{"formula": "triclinic AgSF", "sg": "P1̄", "xc": "r²SCAN", "V/N [Å3/atom]": 17}
{"formula": "monoclinic AgCdInPo₃", "sg": "Cm", "xc": "r2SCAN+rVV10", "formation energy [eV atom⁻¹]": -0.2}
{"formula": "CaCeInCl6", "sg": "P-31c", "xc": "r2SCAN+U", "E(VB) − E(VB−1) in the spin channel of the valence-band maximum [eV]": 0.00, "energy distance to the opposite-spin VBM [eV]": 0.59}
{"formula": "rhombohedral Y₂SnC", "sg": "R3̄m", "xc": "r²SCAN", "density of electronic states g(E) within roughly 0.2 eV on either side of the Fermi level [states/eV per atom]": 0.277, "mean Fermi velocity ⟨vF⟩ [10⁵ m/s]": 6.556}